Compound & Space group & Method & Result \\
\hline
Zn2TeSe & P-4m2 & r2SCAN+rVV10 and r2SCAN & longitudinal piezoelectric e constant maximised over direction 0.03 C m⁻²; maximum d33 over all directions 0.4 pC/N; maximum shear piezoelectric response d_shear 0.8 pC/N; abs(dh) 0.0 pC/N; longitudinal piezoelectric g constant maximised over direction 4.1 mV m/N; largest electromechanical coupling k_t² 0.0 % \\
tetragonal MgTiPt2 & No. 123 & DFT (r2SCAN) & Ti quadrupolar coupling constant CQ (absolute value) 0.580 MHz; highest-frequency Ti NQR line 0.124 MHz \\